Hf2Ru3Sb2 [R3m] by r²SCAN → 1D u_rms(Hf) at 0 K 0.028 Å, 1D u_rms(Ru) at 0 K 0.032 Å, 1D u_rms(Sb) at 0 K 0.031 Å
C22H8F8 [P-1, triclinic], substitutional O impurity at the F site (O_F), site 2i at 0.24 0.8 0.23 by HSE06 → (0/-) charge transition level above the VBM 1.71 eV, (0/-) charge transition level below the CBM 1.72 eV
α-SnF2 [C2/c, monoclinic] by r²SCAN shifted to the HSE06 gap → static index of refraction (electronic only) 1.86, high-frequency dielectric constant 3.47, refractive index at 589 nm 1.93, long-wavelength Δn 0.086, birefringence at a wavelength of 589 nm 0.111, V-number 18
Sc7GaS5 [Cmcm, orthorhombic] by r²SCAN → 3d orbital population per Sc atom (occupied states) 1.9, occupied Sc 3d band center relative to the Fermi level -2.87 eV, 4s orbital population per Ga atom (occupied states) 1.3, occupied Ga 4s band center relative to the Fermi level -6.35 eV, 4p orbital population per Ga atom (occupied states) 2.8, occupied Ga 4p band center relative to the Fermi level -1.78 eV
LiCo5S8 [F-43m, cubic] by r²SCAN → 3d orbital population per Co atom (occupied states) 7.6, occupied Co 3d band center relative to the Fermi level -1.89 eV, 3p orbital population per S atom (occupied states) 4.6, occupied S 3p band center relative to the Fermi level -3.71 eV
Na2UTe2O10 [C2/m, monoclinic] by r²SCAN → cell volume per atom 13.9 Å3/atom
Ca8Mg2Sn [Immm, orthorhombic] by r²SCAN → lightness (L*) 79, CIE 1976 a* coordinate 0.00, CIE 1976 b* coordinate 6, C*_ab 6
Fe5Ni4Si18 [I4/mmm, tetragonal] by r²SCAN → formation enthalpy -0.27 eV/atom